Computed values

the P$_{0.9}$Pr$_{0.1}$O$_{2.4}$/GaN insulator-semiconductor interface was studied in r2SCAN with hybrid band edges (remark: a learned potential made the glass; this method failed a lab check: barrier for electrons; 4f levels left out), where its conduction-edge offset (P$_{0.9}$Pr$_{0.1}$O$_{2.4}$ minus GaN) equals 5.148 eV.
Within r2SCAN+rVV10 with HSE06 band edges, P42/mnm IrO2(110) on P63/mmc BN(0001) (remark: this method failed a lab check: a barrier's change between two metals on one substrate) is found to have an n-type Schottky barrier height of 4.47 eV and a p-type Schottky barrier height of 1.05 eV.